Calculated properties

Task: estimate the r²SCAN+rVV10 result for SrPtBi (space group P6̄m2, no. 187).
Answer: formation enthalpy -0.83 eV/atom

Task: estimate the hybrid DFT (HSE06) result for ordered HfGe₀.₂₅Sn₀.₇₅ (space group P4̄3m, no. 215).
Answer: formation enthalpy 0.64 eV/atom